TiVS$_2$ [Pmma] was studied in r²SCAN, where its V NQCC (absolute value) equals 1.93 MHz and its highest V NQR frequency equals 0.411 MHz.
Within DD-PBE0, Ba$_2$TiSnO$_6$ [C2/m] (on the lattice of Ba2PbSnO6) is found to have a theoretical minimum direct band gap of 3.759 eV.